Simulation summary

Q: What does HSE12 give for tetragonal ZnNiHf2N (P4/nmm, no. 129)?
A: The computed Eg is 0.00 eV.

Task: estimate the r²SCAN result for tetragonal Pt4Sc4La5 (I4/m, no. 87).
Answer: cell volume per atom 25.8 Å^3/atom

Task: estimate the MACE-MPA-0 (machine-learned potential) result for Zr2AgAuZn4 (Amm2).
Answer: bulk modulus B 97 GPa

Q: What does PBEsol+SOC give for hexagonal ZnHf5Sb3 (P63/mcm, no. 193)?
A: The plasma frequency along the a axis is 2.0 eV and the c-axis plasma frequency is 2.5 eV.

Q: What does PBEsol give for monoclinic MoVZr3C5 (Cm, no. 8)?
A: The E_form is -0.58 eV per atom.

Task: estimate the r²SCAN result for rhombohedral PdV2C (R-3m, no. 166).
Answer: energy width ΔE of the hyperbolic window 0.00 eV and average interband ε₂ between 800 and 2500 nm 42

Q: What does PBEsol give for Ni5S8 (F-43m)?
A: The bulk modulus B is 86 GPa.

Q: What does r2SCAN+rVV10 give for triclinic C32H26CrN6S8 (P-1, no. 2)?
A: The nearest-neighbour H–C distance is 1.08 Å, the nearest-neighbour N–C distance is 1.18 Å, the NN C–C separation is 1.36 Å, the nearest-neighbour C–S distance is 1.61 Å and the nearest-neighbour N–Cr distance is 1.97 Å.

Q: What does r2SCAN+rVV10 give for C2/m Ta2Te3(20-1) on P63/mmc Cr2AlC(10-10)?
A: The work of separation is 0.52 J/m², the shortest nearest-neighbor distance across the interface is 2.60 Å and the contact potential across the interface is 0.32 eV.

Q: What does r2SCAN+SOC give for electrons in ReNCl4 (I4) (remark: The undoped crystal's own electrons and holes change the coefficient by 10 μV/K or more up to 10¹⁹ per cm³ at 900 K, and the second set's often at heavier doping and lower temperature too. Those values hang on the gap, and on giving electrons and holes the same relaxation time. r2SCAN usually makes a gap too narrow. HSE06 gives these bands a gap of 1.87 eV)?
A: The maximum power factor divided by relaxation time at 600 K is 12 ×10¹⁰ W/(m K² s) and the maximum power factor divided by relaxation time at 900 K is 13 ×10¹⁰ W/(m K² s).

Q: What does r²SCAN give for olivine-type Mg2GeS4?
A: The ε∞ is 4.92, the ionic dielectric constant is 4.41, the RI is 2.22, the linear birefringence is 0.144, the below-gap reflectance is 0.143 and the optical polarizability is 19.5 Å³ per formula unit.

Q: What does derived from HSE06, and from the study of doping limits (r2SCAN, against HSE06's band edges) give for tetragonal AlCuO2 (I-42d, no. 122)?
A: The energy span from the hole-doping limit to the electron-doping limit is 0.51 eV.

Task: estimate the r2SCAN+rVV10 result for distrontium silicide (100) [Pnma]/zinc metasilicate (100) [C2/c].
Answer: work of separation 2.69 J/m² and shortest nearest-neighbor distance across the interface 2.35 Å

Q: What does r²SCAN give for monoclinic GaPd8Si2 (C2/m, no. 12)?
A: The intensity reflection coefficient at 450 nm is 51 %, the intensity reflection coefficient at 550 nm is 54 %, the intensity reflection coefficient at 633 nm is 55 % and the intensity reflection coefficient at 650 nm is 55 %.

Task: estimate the r2SCAN+rVV10 result for a-Si0.45N0.3C0.25 (mass density 2.381 g cm⁻³) (remark: a learned potential made the glass).
Answer: Cahill-Pohl minimum thermal conductivity at 300 K 1.4 W/m-K, Cahill-Pohl minimum thermal conductivity at high temperature 2.0 W/m-K, longitudinal speed of sound 9.23 km/s and vT 5.86 km/s

Task: estimate the r2SCAN+rVV10 result for monoclinic C9H16N2O4S (P21, no. 4).
Answer: energy above the convex hull 172 meV/atom, cohesive energy Ec 4.45 eV per atom and volumetric mass density 1.56 g cm⁻³

Q: What does r²SCAN give for tetragonal Ta2B (I4/mcm, no. 140)?
A: The total magnetic moment per atom is 0.00 Bohr magnetons per atom.

Task: estimate the r2SCAN+rVV10 shifted to the HSE06 gap result for orthorhombic Tl2KCl3 (Immm, no. 71).
Answer: photon energy at which the direct absorption coefficient reaches 1 μm⁻¹ 3.94 eV, computed offset of the absorption onset above the band gap 0.09 eV, photon energy at which the direct absorption coefficient reaches 10 μm⁻¹ 4.48 eV, α at 589 nm (direct transitions only) 0.00 per μm and η_max of an ideal 0.5 μm thick solar cell (direct transitions only) 0.1 %

Q: What does r2SCAN with HSE06 band edges give for the 3C-SiC (110)/ScRh3 interface (remark: this method failed its lab check)?
A: The n-type SBH is 0.61 eV and the p-type SBH is 1.61 eV.

Task: estimate the r²SCAN result for orthorhombic Sn5Y2 (Pmmn, no. 59).
Answer: bulk modulus B 62 GPa

Q: What does r²SCAN give for triclinic U3CuO10 (P-1, no. 2)?
A: The heat capacity per unit mass at constant volume and 298 K is 0.298 J/g·K.

Task: estimate the HSE06 result for a (001)-oriented orthorhombic Ag2SeO4 surface (Fddd, no. 70) (9.4 Å film).
Answer: computed Eg 2.66 eV

Task: estimate the r2SCAN+rVV10 result for titanium aluminide (101) [P4/mmm]/Zr3GeO8 (101) [I-42m].
Answer: shortest nearest-neighbor distance across the interface 1.89 Å and interface dipole 1.17 eV

Task: estimate the r²SCAN result for tetragonal Er4Na5Si4O16F (I-4, no. 82).
Answer: position of the strongest infrared absorption band 936 cm-1, IR intensity of the most intense mode 2845 km/mol, combined IR intensity of all vibrational modes 17299 km/mol and highest polar longitudinal optical phonon frequency 1041 cm-1

Q: What does r²SCAN give for orthorhombic GaCu2Pt3 (Cmmm, no. 65)?
A: The Vzz(Ga) is -3.41 ×10²¹ V/m², the Ga-site field-gradient asymmetry parameter is 0.62, the magnitude of the Ga quadrupole coupling constant is 14.1 MHz and the highest nuclear quadrupole resonance frequency of gallium is 7.48 MHz.

Q: What does r2SCAN+U give for the (01-12) surface of SrNi2(AsO4)2 (R-3) (ending in O over Ni, from the bulk band edges)?
A: The surface electron affinity (EA) is 3.47 eV.

Q: What does r²SCAN give for rhombohedral RhRaF6 (R-3m, no. 166)?
A: The E_form is -2.74 eV per atom.

Task: estimate the r²SCAN result for monoclinic Ir2Ni3Fe2 (C2/m, no. 12).
Answer: avg. Bader charge (Fe) 0.63 e, avg. Bader charge (Ni) -0.01 e and avg. Bader charge (Ir) -0.61 e

Q: What does r2SCAN+rVV10 give for rhombohedral CuAg4Cl5 (R3m, no. 160)?
A: The energy above the convex hull is 89 meV/atom, the cohesive energy Ec is 2.91 eV per atom and the volumetric mass density is 4.76 g cm⁻³.

Task: estimate the r2SCAN+rVV10 result for PtTeS on phosphorene (remark: unreliable, as it has next to no gap).
Answer: interface binding energy 19.28 meV/Å^2, interlayer distance d 3.241 Å and interface dipole 0.328 eV

Task: estimate the r²SCAN result for rhombohedral CdPd4Sc3 (R-3m, no. 166).
Answer: electron occupation of the 3d subshell per scandium atom 1.8, centre of gravity of the occupied Sc 3d states with respect to the Fermi energy -2.44 eV, electron occupation of the 4d subshell per palladium atom 9.3, centre of gravity of the occupied Pd 4d states with respect to the Fermi energy -3.50 eV, electron occupation of the 4d subshell per cadmium atom 10 and centre of gravity of the occupied Cd 4d states with respect to the Fermi energy -9.03 eV

Q: What does r²SCAN give for orthorhombic Cu2Y3GdO8 (Amm2, no. 38) (+1% uniaxial strain along [010])?
A: The cell volume per atom is 12.5 Å^3/atom.